Calculated properties

Q: What does HSE06 hybrid DFT give for NaReP2 (P6_3/mmc)?
A: The theoretical least direct gap is 1.62 eV.

Q: What does r2SCAN+rVV10 give for MoPoSe2 (P-6m2)?
A: The theoretical band gap is 0.00 eV.

Q: What does PET-OMat-S+D3(BJ) (machine-learned potential) give for a sheet of Sb2SeTe2 (R3m) (2 layers)?
A: The cleavage energy is 0.40 J/m2.

Task: estimate the DFT (PBEsol) result for In5Sn (R32).
Answer: lowest optical phonon at the zone centre (negative if imaginary) 21.61 cm⁻¹

Task: estimate the DFT (PBEsol) result for AuAg2In (P-3m1).
Answer: density of states within about 0.2 eV of the Fermi level 0.298 states/eV per atom, mean Fermi velocity 10.38 10⁵ m/s, shear modulus (Hill average) 19.89 GPa, Young's modulus (Hill average) 56.07 GPa, elastic constant C11 118.4 GPa and elastic constant C12 94.08 GPa

Q: What does r2SCAN+rVV10 give for SnAs2S (Pmn2_1)?
A: The net magnetic moment is 0.00 μB/atom.

Q: What does r2SCAN meta-GGA give for half-Heusler ZrPdGe?
A: The density is 7.78 g/cm³, the energy above competing phases is 98 meV/atom and the cohesive energy is 5.41 eV/atom.

Q: What does r2SCAN+U give for Cu2CrF9 (P-3c1)?
A: The largest atomic moment is 2.18 μB and the magnetisation is 0.00 T.

Q: What does DFT (PBE) give for Li2NbBiO6 (R-3)?
A: The static dielectric constant is 45.2.

Q: What does DFT (PBEsol) give for PtCu3 (Pm-3m) (+2.4% uniaxial strain along [001], other dimensions held) (remark: doubtful)?
A: The phonon-limited resistivity at 300 K is 3.8 μΩ cm.
In the lab, unstrained PtCu3 (ordered L1_2, Pm-3m) shows a resistivity of 2.7 μΩ cm (298 K, phonon part only, residual resistivity subtracted).

Task: estimate the DFT (PBEsol) result for Li2AlZn (Pmma) (2/2 superlattice).
Answer: phonon-limited resistivity at 300 K 7.3 μΩ cm

Q: What does r2SCAN meta-GGA give for Li5GaS4 (P21/m)?
A: The density is 2.30 g/cm³, the energy above competing phases is 15 meV/atom and the cohesive energy is 3.62 eV/atom.

Task: estimate the r2SCAN meta-GGA result for Cu2InNbSe4 (Ama2).
Answer: density 5.12 g/cm³, energy above competing phases 91 meV/atom and cohesive energy 3.92 eV/atom

Task: estimate the r2SCAN meta-GGA result for K2Na2B3N3 (P321).
Answer: net magnetic moment 0.00 μB/atom

Task: estimate the r2SCAN meta-GGA result for TaVC (P3m1).
Answer: formation energy -0.61 eV/atom

Task: estimate the r2SCAN meta-GGA result for Nb2Mo2O11 (C2).
Answer: density 3.90 g/cm³, energy above competing phases 8 meV/atom and cohesive energy 6.14 eV/atom